Computed values

Crystal	Symmetry	System	Theory	Remark	Result
Mg2GeSe4	Pnma	-	rVV10	-	cell volume per atom 24.8 A^3/atom
NiRhF6	R-3	-2.4% biaxial strain in the (0001) plane	PBEsol	-	lowest zone-centre optic mode frequency (negative when imaginary) 147.4 cm^-1
CsRbSnSe2S	C2/m	-	r²SCAN+rVV10	-	hole effective mass along [010] 0.87 m0; mh* (9° from c*) 3.6 m0; valence-band hole effective mass at an angle of 9° to a 14 m0
KZnAs	P63/mmc	-	HSE06	-	theoretical min. direct gap 1.16 eV
Li2RhIn	F-43m	-	HISS	-	density of states within about 0.2 eV of the Fermi energy 0.287 states/eV per atom; ⟨vF⟩ 9.414 10⁵ m/s
strontium orthogermanate	Fddd	v_Ge defect	HSE06	-	trap level Et − Ev (−2/0) 3.34 eV; trap depth Ec − Et (−2/0) 1.89 eV; trap level Et − Ev (−3/−2) 4.11 eV; trap depth Ec − Et (−3/−2) 1.12 eV; trap level Et − Ev (−4/−3) 4.15 eV; trap depth Ec − Et (−4/−3) 1.08 eV
Rh3CuGa4	I4/mmm	-	r2SCAN	-	N(EF) 0.29 per eV per atom
Fe2NiB	Pnma	-	r2SCAN	-	bulk modulus B 204 GPa
TiRu4Ga3	I4/mmm	-	r2SCAN	-	N(EF) 0.81 per eV per atom
Er2TeS2	Immm	-	HSE06+D3	-	volumetric mass density 6.28 g/cm^3; ΔE vs. competing phases 59 meV per atom
TiTaNi4	P4/mmm	-	r2SCAN	-	Ti 3d PDOS at EF (states/eV/Ti atom) 0.38; Ta 5d PDOS at EF (states/eV/Ta atom) 0.35; Ni 3d PDOS at EF (states/eV/Ni atom) 0.28
NaCu3F7	C2/c	300 K	r2SCAN	-	lattice thermal conductivity κL 1.6 W m-1 K-1; lattice thermal conductivity without isotope scattering 1.6 W m-1 K-1; lattice thermal conductivity at a grain size of 100 nm 1.5 W m-1 K-1; lattice component of thermal diffusivity 0.53 mm²/s; CV 3.00 MJ/(m³ K); anharmonic phonon linewidth as a percentage of phonon frequency (weighted by heat capacity) 7.5
Hf4MnCu	P4/mmm	-	r2SCAN	-	intraband plasma frequency 3.44 eV; vF,rms 3.63 ×10⁵ m/s; bulk resistivity × electron mean free path 16.3 ×10⁻¹⁶ Ω m²; ωp,min 2.40 eV; maximum plasma frequency 3.86 eV; ρ0λ along the best axis 12.8 ×10⁻¹⁶ Ω m²
HfNbB3	Cmcm	-	r2SCAN	-	N(EF) 0.14 per eV per atom
NbReSi	P-62m	-	r2SCAN	-	G-modulus 133 GPa; modulus of elasticity 341 GPa
BaAl2Si2	I4/mmm	-	r²SCAN with spin–orbit coupling	The undoped crystal's own electrons and holes change the coefficient by 10 μV/K or more up to 10²¹ per cm³ at 300 K, up to 10²¹ at 600 K and up to 10²¹ at 900 K, and the second set's often at heavier doping and lower temperature too. Those values hang on the overlap, and on giving electrons and holes the same relaxation time. r2SCAN can close a real gap. HSE06 gives these bands no gap	undoped electrical conductivity over relaxation time at room temperature 170 ×10¹⁸ per Ω m s; undoped electrical conductivity over relaxation time at 600 K 170 ×10¹⁸ per Ω m s; undoped electrical conductivity over relaxation time at 900 K 170 ×10¹⁸ per Ω m s